DFT results

rock-salt LaAs (Fm-3m) by DFT-PBEsol => unit-cell volume 227.6 Å³, number of atoms in the cell 8
tetragonal PdNaSi (#129) by DFT-r2SCAN => unit-cell volume (Z = 2) 120.1 Å³, volume per atom 20.01 Å³